First-principles data

monoclinic Cu$_2$BeGeSe$_2$S$_2$ (C2, #5) was studied in SOGGA, where its energy of mixing from BeCu2GeS4 and BeCu2GeSe4 in the I-42m structure equals 3.278 meV/atom.